Simulation summary

With AM05, we obtain for K3O4Br (I4/mmm) a conventional cell volume (Z = 2) of 371.2 Å³.

With BEEF-vdW, we obtain for Sb3Se2 (R-3m) a volume of the unit cell (hexagonal axes, Z = 3) of 443.8 Å³.